Calculated properties

r2SCAN gives Ca2GaRuO6 (P21/c) a total magnetic moment of 0.00 μB/formula unit.
r2SCAN gives Ga2BO3(BO3) (P1) a net moment per formula unit of 0.00 μB.
r2SCANh gives CsGaHf2O6 (Cmcm) a magnetic moment of 0.00 μB per formula unit.
HSE06 gives Sr3NiN2O (P4/mmm) (remark: not the ground state) a total magnetic moment of 2.00 μB per formula unit.
PBEsol predicts that Co3NiCu3Ag (P-6m2) (remark: another spin order may be lower) has a net moment of 5.37 μB/formula unit.
r2SCAN+rVV10 gives RbAgPuCl5 (C2/c) a magnetic moment of 5.00 μB per formula unit.
r2SCAN predicts that CsRb2Ni3F9 (R-3m) (remark: another spin order may be lower) has a magnetic moment per formula unit of 2.00 μB.
PBEsol predicts that FeCoNi2 (Pmm2) (remark: another spin order may be lower) has a total magnetic moment of 5.56 μB per formula unit.
r2SCANh predicts that zinc-blende LiBr has a total magnetic moment per formula unit of 0.00 μB.
HISS predicts that NbAl2Mn3 (P4/mmm) (remark: another spin order may be lower) has a net moment per formula unit of 9.10 μB.
r2SCAN gives Co3Ga2Ge (Cmmm) a magnetic moment of 1.93 μB per formula unit.
r2SCAN predicts that MgZnAl4As4Te2 (Pmn21) has a total magnetic moment of 0.00 μB/formula unit.
r2SCAN gives LiPd2Tl (I4/mmm) a net moment per formula unit of 0.00 μB.
r2SCAN+rVV10 predicts that NaErTe2 (R-3m) (remark: 4f moments left out) has a magnetic moment per formula unit of 0.00 μB.
r2SCAN predicts that BaAc3Mn4O12 (I4/mmm) has a magnetic moment of 15.0 μB/formula unit.
r2SCAN predicts that LiPaUO6 (P321) has a magnetic moment per formula unit of 0.00 μB.
r2SCAN gives Y2MgIrO6 (P21/c) a total magnetic moment of 0.00 μB/formula unit.
PBE+U predicts that GaVSe4 (Cmmm) (remark: another spin order may be lower) has a net moment of 0.86 μB/formula unit.
r2SCAN gives Na4CoH6 (Im-3m) a total magnetic moment of 0.00 μB/formula unit.
HSE06 predicts that Fe2BP3O12 (P63/m) (remark: in its own antiferromagnetic order) has a total magnetic moment per formula unit of 0.00 μB.
B3LYP predicts that Ni2TiIn (Fm-3m) has a magnetic moment of 0.7 μB per formula unit.
PBE gives CuAu-type MgIn a net magnetic moment of 0.00 μB/formula unit.
r2SCAN gives Fe2CoPt (Immm) (remark: another spin order may be lower) a total spin moment of 8.34 μB per formula unit.
r2SCAN predicts that Ti5Mn4Co (P4/mmm) (remark: doubtful) has a magnetic moment of 2.92 μB/formula unit.